First-principles data

According to r2SCAN+rVV10, GeTaTe₄ in Cmc2₁ has a cell volume V of 679.4 Å³ and a number of formula units Z of 4.

At the PET-MAD-S 1.6 (machine-learned potential) level, Ag₂AlCu₂Ga₂InSe₄Te₄ in C2 shows a cell volume V (32 atoms) of 857.8 Å³.

According to r2SCAN, HfO₂ in Pnma has a cell volume V of 133.1 Å³ and a number of formula units Z of 4.

At the r2SCAN+rVV10 level, Al₂NbZn in P4/mmm shows a cell volume V (4 atoms) of 60.84 Å³.

According to HSE12+SOC, W2CSi in Pmm2 has a cell volume V (Z = 1) of 51.65 Å³ and a volume per atom of 12.91 Å³.

According to rSCAN, Li₂PbSi in F4̄3m has a cell volume V of 330.3 Å³, a number of formula units Z of 4 and a volume per atom of 20.64 Å³.

At the PBEsol level, Ru₅Ti in P6̄2m shows a cell volume V (Z = 1) of 81.77 Å³.

At the r2SCAN level, Be₃Mn₂Os in P6₃/mmc shows a cell volume V (Z = 2) of 134.3 Å³.

According to HSE06, Ga₂Ge₃InLa₃Y₃ in C2 has a cell volume V of 630.2 Å³ and a number of formula units Z of 2.

According to r2SCAN, CoHPZr in P4/nmm has a cell volume V of 89.68 Å³ and a number of atoms in the cell of 8.

At the LDA level, Cl₃Li₂ in R3̄c shows a cell volume V (hexagonal axes) of 519.7 Å³, a number of atoms in the cell of 30 and a volume per atom of 17.32 Å³.

According to r2SCAN+rVV10, GeRb₂Sb₄Zn₃ in C222 has a cell volume V of 584.6 Å³ and a number of formula units Z of 2.

According to BEEF-vdW, BrGaS in C2/m has a cell volume V of 367.0 Å³, a number of formula units Z of 4 and a volume per atom of 30.58 Å³.

According to r2SCAN, La3AlC in Pm-3m has a cell volume V of 142.2 Å³ and a number of atoms in the cell of 5.

According to LDA, NaSb in P2₁/c has a cell volume V (16 atoms) of 442.2 Å³.

According to PET-MAD-S 1.6 (machine-learned potential), AlSiP in P3m1 has a cell volume V (6 atoms) of 123.3 Å³.